Q: What does GW (G₀W₀@r2SCAN) give for AgGaTeS (space group I212121, orthorhombic)?
A: The calculated band-gap energy is 1.72 eV.